DFT results

r²SCAN gives ordered NiGe0.25Si0.75 in No. 11 a K_0 of 172 GPa.
r²SCAN predicts that Sn3In3Sr2 in No. 47 has a DOS at the Fermi level of 0.45 per eV per atom.